Simulation summary

| Compound | Space group | Method | Remark | Result |
|---|---|---|---|---|
| MoSi2-type FeAl2 | - | r2SCAN meta-GGA | - | frequency-pressure slope of the highest phonon mode 4.8 cm-1/GPa; Gruneisen parameter of the highest phonon mode 1.27; minimum Grüneisen coefficient of vibrational modes with wavenumbers of at least 50 cm-1 1.27; bulk modulus of elasticity 125 GPa |
| YNi4Al | Cmmm, #65 | r2SCAN meta-GGA | - | real part ε_1 of the complex permittivity for 633 nm light -7.4; ε″(633 nm) 18 |
| Mn3Pt4Al | I4/mmm, #139 | r2SCAN meta-GGA | - | avg. Bader charge (Mn) 0.97 e; avg. Bader charge (Pt) -1.25 e; avg. Bader charge (Al) 2.08 e |
| a-Hf0.42Ti0.31Al0.15Zr0.12O1.93 | - | r²SCAN+rVV10 | a learned potential made the glass | electronic dielectric constant ε_el 4.54; static permittivity ε_s 20.7 |
| LaPdSb | P63/mmc, #194 | r²SCAN + SOC | The undoped crystal's own electrons and holes change the coefficient by 10 μV/K or more up to 10²⁰ per cm³ at 300 K, up to 10²⁰ at 600 K and up to 10²⁰ at 900 K, and the second set's often at heavier doping and lower temperature too. Those values, of which some even have their sign reversed, hang on the overlap, and on giving electrons and holes the same relaxation time | undoped a-axis Seebeck coefficient at 300 K -10 μV K⁻¹; undoped a-axis Seebeck coefficient at 600 K 5 μV K⁻¹; undoped a-axis Seebeck coefficient at 900 K 17 μV K⁻¹; S_c (undoped, 300 K) -58 μV K⁻¹; S_c (undoped, 600 K) -87 μV K⁻¹; S_c (undoped, 900 K) -102 μV K⁻¹ |
| BaZn2In2 | I4/mmm | r2SCAN meta-GGA | - | Ba 5p orbital occupancy per atom 6.0; centre of gravity of the occupied Ba 5p states with respect to the Fermi energy -13.56 eV; Zn 3d orbital occupancy per atom 10; centre of gravity of the occupied Zn 3d states with respect to the Fermi energy -7.31 eV; In 5s orbital occupancy per atom 1.4; centre of gravity of the occupied In 5s states with respect to the Fermi energy -5.19 eV |
| RbLiRhCl6 | C2 | r²SCAN+rVV10 | - | convex hull distance ΔE_hull 78 meV atom⁻¹; atomisation energy per atom 3.17 eV/atom; calculated density 2.84 g/cm³ |
| Y3ZnS2 | Cmcm, #63 | r2SCAN meta-GGA | - | bulk modulus K 86 GPa |